With r²SCAN, we obtain for ordered SrIn$_{0.5}$Al$_{1.5}$ (space group Cm) an energy above the convex hull of 9 meV per atom, an energy of cohesion of 3.17 eV atom⁻¹, a density of states at the Fermi energy of 0.20 per eV per atom, a bare electronic specific heat coefficient γ of 1.44 mJ/(mol K²) and a crystallographic density D$_{x}$ of 3.91 g/cc.

With r²SCAN, we obtain for ZrMnAs (space group I4/mmm) an energy above the convex hull of 30 meV per atom, an energy of cohesion of 4.79 eV atom⁻¹, a density of states at the Fermi energy of 0.43 per eV per atom, a bare electronic specific heat coefficient γ of 3.06 mJ/(mol K²) and a crystallographic density D$_{x}$ of 7.20 g/cc.

Calculations on CrWN$_{2}$ (space group Pmm2) with r²SCAN yield a lowest optical phonon frequency at Γ (imaginary shown as negative) of 146.8 cm⁻¹, an average linear thermal expansion coefficient at 300 K of 7.816 ppm/°C, a Grüneisen γ(300 K) of 2.488, a constant-pressure heat capacity at 300 K of 79.40 J/(mol K) and a S(298.15 K) of 73.84 J/(mol K).

With r²SCAN+rVV10, we obtain for InSiTe (space group R$\bar{3}$m) a S$_{vib}$ at 50 K of 20.1 J/(mol K), a S$_{vib}$ at 100 K of 45.9 J/(mol K), a S$_{vib}$ at 200 K of 84.6 J/(mol K), a S$_{vib}$ at 298 K of 111.3 J/(mol K), a S$_{vib}$ at 600 K of 161.4 J/(mol K) and a S$_{vib}$ at 1000 K of 199.2 J/(mol K).